Computed values

With Boltzmann equation in the hybrid HSE06, we obtain for monoclinic NiMnIn2O6 [P21/c] (remark: without scattering by spins) a max-to-min anisotropy ratio of the phonon thermal conductivity at room temperature from HSE06 BTE calculations of 1.32, a HSE06-BTE phonon thermal conductivity at room temperature, minimised over all directions of 2.55 W/m-K and an orientation-averaged phonon thermal conductivity at room temperature calculated with the HSE06 hybrid functional of 2.96 W/m-K.